Calculated properties

Formula & Space group & System & Method & Remark & Result \\
\hline
Ra2HfO4 & I4/mmm & - & G0W0 from r²SCAN, with spin-orbit coupling where it matters, at 300 K & - & DOS mass of holes mdh from G0W0 quasiparticle bands 3.78 m₀ \\
Im-3m Nb(110) on Pnma SrZrO3(001) & - & - & r²SCAN+rVV10 with HSE06 band edges & this method failed a lab check: a barrier's change between two metals on one substrate & n-type barrier height 0.815 eV; p-type barrier height 4.49 eV \\
Cs2SrNb2O7 & C2/m & - & r²SCAN shifted to the HSE06 gap & - & direct absorption edge (α = 1 μm⁻¹) 4.27 eV; calculated absorption threshold measured from the band-gap energy 1.16 eV; direct absorption edge (α = 10 μm⁻¹) 4.60 eV; direct absorption coefficient at 589 nm 0.00 per μm; ideal solar conversion efficiency of a 0.5 micron thick PV cell without phonon-assisted absorption 0.0 % \\
tetragonal perovskite TiSnO3(100) surface & - & SnO termination above TiO2, from the bulk band edges & HSE06 & - & surface ionization potential 5.0 eV \\
Ba2Hf3O8 & C2/m & N at the O position, site 4i at 0.09 0 0.4 & r²SCAN with HSE06 band edges & - & (3+/2+) triple donor level below the conduction band 5.43 eV; (2+/0) transition level above the valence band 1.42 eV; (2+/0) transition level below the conduction band 4.29 eV; (0/1−) acceptor level above the valence band 2.04 eV; (0/1−) acceptor level below the conduction band 3.66 eV \\
Y3Ag4Si4 & Immm & - & r²SCAN & - & closest Si–Si contact distance 2.45 Å; Ag–Si nearest-neighbor distance 2.55 Å; Y–Si nearest-neighbor distance 3.04 Å \\
Zr2Zn2In & Cmmm & - & r²SCAN & - & calculated bandgap energy 0.0 eV \\
BaAu2SnS4 & I222 & - & HSE06 & - & calculated Eg^dir 1.85 eV; calculated fundamental gap including spin–orbit effects 1.46 eV; calculated direct band gap with SOC 1.81 eV \\
CaMg2Cu4 & I4/mmm & - & r²SCAN & - & absorptive part of the interband relative permittivity at 0.5 eV 53; absorptive part of the interband relative permittivity at 0.75 eV 51; absorptive part of the interband relative permittivity at 1 eV 53; absorptive part of the interband relative permittivity at 1.25 eV 39; absorptive part of the interband relative permittivity at 1.5 eV 25; absorptive part of the interband relative permittivity at 2 eV 9.1 \\
BaPtZn2Ge & I4mm & - & r²SCAN & - & DOS at the Fermi level (SOC included) 0.37 per eV per atom \\
AgZn2AlS4 & I-42m & - & r²SCAN & - & absolute value of eQV_zz/h at the sulfur nucleus 7.38 MHz; highest S NQR frequency 3.69 MHz \\
yttrium fluoride (YF3) & P-3c1 & conduction electrons & HSE06 with spin–orbit coupling & The electrons are so heavy that they may hop rather than move in bands, which the calculation assumes & thermopower S with 1e+18 carriers/cm³ at 600 K -829 μV K⁻¹; thermopower S with 1e+19 carriers/cm³ at 600 K -631 μV K⁻¹; thermopower S with 1e+20 carriers/cm³ at 600 K -432 μV K⁻¹; thermopower S with 1e+21 carriers/cm³ at 600 K -231 μV K⁻¹ \\